Simulation summary

Within MACE-MPA-0 (machine-learned potential), CaCuAlSb2 (P3m1) is found to have a cell volume (5 atoms) of 132.5 Å³ and a volume per atom of 26.50 Å³. Within PET-OMat-S+D3(BJ) (machine-learned potential), MoSeTe (P-3m1) is found to have a unit cell volume (Z = 2) of 131.9 Å³. CuO (C2/c) was studied in hybrid DFT (HSE06), where its unit cell volume (24 atoms) equals 233.3 Å³. Within DFT (r2SCAN), LaPtNi3Pd (Imma) is found to have a unit cell volume (Z = 4) of 378.4 Å³ and a volume per atom of 15.77 Å³.